DFT results

r2SCAN predicts that monoclinic Ba₂CuAu₆Bi (space group C2/m, #12) has a plasma frequency of 3.18 eV, a rms Fermi velocity of 5.40 ×10⁵ m/s, a resistivity times mean free path of 28.7 ×10⁻¹⁶ Ω m², a lowest plasma frequency of 2.10 eV, a highest plasma frequency of 3.87 eV and a resistivity times mean free path along best axis of 20.8 ×10⁻¹⁶ Ω m².
r2SCAN+rVV10 predicts that GaS2 (space group P-1) has a gap slope with pressure of 15.5 meV/GPa, a calculated gap slope with log volume of -0.30 eV, a calculated least direct gap slope with log volume of -0.98 eV and a hydrostatic bulk modulus of 19.2 GPa.
B3LYP predicts that trigonal rubidium hexafluorozirconate (Rb₂ZrF₆) (space group P3̄m1, #164) has a formation energy of -3.68 eV per atom.
r2SCAN predicts that hexagonal Ta₄C₂SbAs (space group P6̄m2, #187) has a field gradient Vzz (C) of 0.13 ×10²¹ V/m², a field gradient's asymmetry (C) of 0.00, a field gradient Vzz (Sb) of -11.0 ×10²¹ V/m², a field gradient's asymmetry (Sb) of 0.00, a quadrupole coupling size (Sb) of 145 MHz and a highest NQR line (Sb) of 43.4 MHz.